Computed values

K2BaMnV2O8 [P-3m1, trigonal] was studied in HSE06, where its magnetic moment per formula unit equals 5.00 μB.